compound  space group  theory  result
LiPbAs  R-3m  r²SCAN+rVV10  unit-cell volume (hexagonal axes, Z = 6) 434.3 Å³; volume per atom 24.13 Å³
aluminum antimonide  -  DFT (PBE)  unit-cell volume (Z = 4) 243.2 Å³
Sr3BiGaO6  P21/c  DFT (r2SCAN)  unit-cell volume 676.7 Å³; number of atoms in the cell 44
tetragonal Sr4Mg3  I4/mmm, #139  DFT (r2SCAN)  unit-cell volume (14 atoms) 561.3 Å³
MgInAlS4  P2/m  r²SCAN+rVV10  unit-cell volume 309.7 Å³; number of atoms in the cell 14
Na2GeO3  Cmc21  r²SCANh  unit-cell volume (24 atoms) 327.1 Å³
gallium(III) nitride  -  GFN1-xTB (tight binding)  unit-cell volume 51.85 Å³; number of formula units Z 2
Tl2BaCeSe4  P2/m  r²SCAN+rVV10  unit-cell volume 257.2 Å³; number of atoms in the cell 8
orthorhombic La2AlInGeSi  Imm2, #44  PET-OMat-S (machine-learned potential)  unit-cell volume (12 atoms) 296.6 Å³
Ti5Al2C3 MAX phase  -  PET-MAD-S 1.6 (machine-learned potential)  unit-cell volume (hexagonal axes) 396.6 Å³; number of atoms in the cell 30; volume per atom 13.22 Å³
monoclinic Nb3VB4  Pc, #7  DFT (r2SCAN)  unit-cell volume 173.8 Å³; number of atoms in the cell 16; volume per atom 10.86 Å³
beta-germanium(IV) nitride  -  DFT (PBEsol)  unit-cell volume (14 atoms) 173.0 Å³
monoclinic Mo3VS7Se  Cm, #8  PBE+D3(BJ)  unit-cell volume (24 atoms) 415.8 Å³
orthorhombic La2Cu2AlInGa4  Pmm2, #25  DFT (PBEsol)  unit-cell volume 193.9 Å³; number of formula units Z 1; volume per atom 19.39 Å³
tetragonal TiNbN  P4/nmm, #129  BEEF-vdW  unit-cell volume (6 atoms) 77.44 Å³; volume per atom 12.91 Å³
hexagonal TaRhPt  P6_3/mmc, #194  OFR2  unit-cell volume (6 atoms) 92.33 Å³
monoclinic NaIrCl4  C2/m, #12  r²SCAN+rVV10  unit-cell volume 265.4 Å³; number of formula units Z 2
trigonal Al3PBi2  P3m1, #156  AM05  unit-cell volume 334.4 Å³; number of formula units Z 2
triclinic Nb3VSe10  P1, #1  PET-OMat-S (machine-learned potential)  unit-cell volume 331.9 Å³; number of atoms in the cell 14
tetragonal NaTl2TaSe4  I-42m, #121  DFT (r2SCAN)  unit-cell volume 476.2 Å³; number of formula units Z 2; volume per atom 29.76 Å³
tetragonal ZnHgTe2  P-4m2, #115  PBEsol+D3(BJ)-ATM  unit-cell volume (4 atoms) 120.1 Å³; volume per atom 30.01 Å³
HgZn3S4  I-42m  r²SCAN+rVV10  unit-cell volume 331.4 Å³; number of formula units Z 2
hexagonal SrSn3O4  P-62c, #190  DFT (PBEsol)  unit-cell volume 282.1 Å³; number of atoms in the cell 16
TiWS3Se  R3m  HSE06+D3(BJ)  unit-cell volume (hexagonal axes) 320.5 Å³; number of atoms in the cell 18